Calculated properties

## aluminum selenide (Al₂Se₃) (space group Cc, #9), Be_{Al}, Wyck. 4a, frac. coords. 0.16 0.4 0.49, most defect-favoring growth limit
r2SCAN with HSE06 band edges results
remark: further charges may be stable
E_form (EF at midgap): -0.05 eV

## Cd7ZnTe8 (space group F-43m), Li on Zn's site, in the growth that favours it most
r2SCAN+rVV10 with HSE06 band edges results
E_form (EF at midgap): -0.01 eV

## ZnGaON (space group Pca2₁, #29), C_{N}, μi fixed by the host's decomposition phases
r2SCAN with HSE06 band edges results
E_form (EF at midgap): 3.01 eV

## tetragonal erbium pyrogermanate, Ge-on-Er antisite, in the growth that favours it most
r2SCAN with HSE06 band edges results
remark: further charges may be stable
E_form (EF at midgap): 1.50 eV

## SrSb2F12 (space group P-1), F vacancy, site 2i at 0.44 0.79 0.09, in the growth that favours it most
r2SCAN+rVV10 with HSE06 band edges results
remark: further charges may be stable
E_form (EF at midgap): 0.69 eV

## CaFe2O4-type MgAl₂O₄, V_{Al}, 4c site (0.06, 0.25, 0.38), most favorable growth conditions for this defect
r2SCAN with HSE06 band edges results
remark: further charges may be stable
E_form (EF at midgap): -0.56 eV

## Sb₂Te₃ (space group C2/m, #12), Zr_{Sb}, 4i, frac. coords. 0.24 0 0.68, growth conditions minimizing the defect's E_form
r2SCAN+rVV10 with HSE06 band edges results
remark: further charges may be stable
E_form (EF at midgap): 0.55 eV

## silver cadmium gallium sulfide (AgCd₂GaS₄) (space group I-42m, #121), Li_{Cd}, in the growth environment that most promotes this defect
r2SCAN with HSE06 band edges results
remark: further charges may be stable
E_form (EF at midgap): 0.28 eV

## Ca2Ge (space group Pnma), interstitial H, in the growth that favours it most
r2SCAN with HSE06 band edges results
E_form (EF at midgap): 0.64 eV

## RbNa₂BO₃ (space group Pmmn, #59), N_{O}, 4f site at (0.54, 0.25, 0.66), at the chemical potential limit giving the lowest defect formation energy
r2SCAN with HSE06 band edges results
remark: further charges may be stable
E_form (EF at midgap): 1.41 eV

## KSi₂P₃ (space group C2/c, #15), Kᵢ, in the growth environment that most promotes this defect
r2SCAN with HSE06 band edges results
E_form (EF at midgap): 1.36 eV

## RhSbSe (space group P2₁3, #198), Br_{Se}, in the growth environment that most promotes this defect
r2SCAN with HSE06 band edges results
remark: further charges may be stable
E_form (EF at midgap): 0.99 eV

## sodium neodymium scandium telluride (Na₃NdSc₂Te₆) (space group C2/m, #12), Nd_{Na}, Wyck. 2a, frac. coords. 0 0 0, most defect-favoring growth limit
r2SCAN+rVV10 with HSE06 band edges results
remark: further charges may be stable
E_form (EF at midgap): -0.54 eV

## BaGe₂O₅ (space group Cmce, #64), V_{Ba}, in the growth environment that most promotes this defect
r2SCAN with HSE06 band edges results
E_form (EF at midgap): 2.14 eV

## alpha-GaGeTe, V_{Te}, in the growth environment that most promotes this defect
r2SCAN+rVV10 with HSE06 band edges results
E_form (EF at midgap): 1.89 eV

## BiScO3 (space group C2/c), F on O's site, site 8f at 0.15 0.03 0.83, in the growth that favours it most
r2SCAN with HSE06 band edges results
E_form (EF at midgap): -0.27 eV

## Ga₅As₃S₃ (space group Pmm2, #25), Sᵢ, in the growth environment that most promotes this defect
r2SCAN with HSE06 band edges results
remark: further charges may be stable
E_form (EF at midgap): 2.24 eV

## cubic inverse perovskite Ca₃GeO, Tm_{Ca}, in the growth environment that most promotes this defect
r2SCAN with HSE06 band edges results
remark: further charges may be stable
E_form (EF at midgap): 0.40 eV

## AgMgAsO₄ (space group I-4, #82), Sr_{Ag}, μi fixed by the host's decomposition phases
r2SCAN with HSE06 band edges results
remark: further charges may be stable
E_form (EF at midgap): 1.19 eV

## La3Cu3Bi4 (space group I-43d), Sn on Bi's site, in the growth that favours it most
r2SCAN+rVV10 with HSE06 band edges results
E_form (EF at midgap): 0.45 eV

## BaSm2PtO5 (space group P4/mbm), Sm on Pt's site, in the growth that favours it most
r2SCAN with HSE06 band edges results
E_form (EF at midgap): 3.16 eV

## Ta₂O₃(TeO₃)₂ (space group P2₁/c, #14), Cl_{O}, lattice site 4e (0.28, 0.07, 0.91), growth environment where the defect forms most readily
r2SCAN with HSE06 band edges results
remark: further charges may be stable
E_form (EF at midgap): 0.38 eV

## Cu2CdSnSe2S2 (space group C2), Li on Cd's site, in the growth that favours it most
r2SCAN with HSE06 band edges results
E_form (EF at midgap): 0.28 eV

## Mg3Al14O24 (space group Cm), Sc on Mg's site, site 2a at 0.17 0 0.42, in the growth that favours it most
r2SCAN with HSE06 band edges results
remark: further charges may be stable
E_form (EF at midgap): -0.32 eV

## gallium aluminum phosphide (GaAlP₂) (space group R3m, #160), Mg_{Ga}, in the growth environment that most promotes this defect
r2SCAN with HSE06 band edges results
E_form (EF at midgap): 0.61 eV

## Na₂Te₂O₅ (space group C2/c, #15), F_{O}, at (0.15, 0.5, 0.25), Wyckoff 8f, defect E_form minimized over allowed chemical potentials
r2SCAN with HSE06 band edges results
E_form (EF at midgap): 0.94 eV

## MgNH (space group P6/m, #175), Nd_{Mg}, Wyckoff position 6j (0.07, 0.43, 0), chemical potentials set by the decomposition products
r2SCAN with HSE06 band edges results
E_form (EF at midgap): 0.28 eV

## RhSbS₃ (space group Pnma, #62), Sᵢ, in the growth environment that most promotes this defect
r2SCAN with HSE06 band edges results
remark: further charges may be stable
E_form (EF at midgap): 1.78 eV

## CdZnTe2 (space group I-42d), Cd vacancy, in the growth that favours it most
r2SCAN+rVV10 with HSE06 band edges results
E_form (EF at midgap): 0.75 eV

## stannite CuZn₂GaSe₄, F_{Se}, in the growth environment that most promotes this defect
r2SCAN with HSE06 band edges results
E_form (EF at midgap): 1.63 eV

## BaZn3Sn4O12 (space group Im-3), Dy on Ba's site, in the growth that favours it most
r2SCAN with HSE06 band edges results
E_form (EF at midgap): -1.25 eV

## 2H-AgCoO2 (space group P63/mmc), Li on Ag's site, in the growth that favours it most
r2SCAN with HSE06 band edges results
E_form (EF at midgap): 1.31 eV